Calculated properties

Formula & Space group & Method & Resistivity temperature coefficient α at 300 K [% per K] & ρ(77 K) [uOhm cm] & ρ_wire (8 nm, 300 K, best of three axes) [uOhm cm] & Current-weighted MFP at 300 K [nm] & Transport relaxation time τtr (Drude model, 300 K) [fs] & Electronic part of the thermal conductivity at 300 K derived from the electrical resistivity via the W–F law [W/(m·K)] \\
\hline
orthorhombic NbTe3 & Cmcm & r²SCAN & 0.35 & 11 & 36 & 4.5 & 8.8 & 12 \\
orthorhombic SrMg2Pt & Cmcm & r²SCAN & 0.36 & 3.5 & 24 & 11 & 14 & 38 \\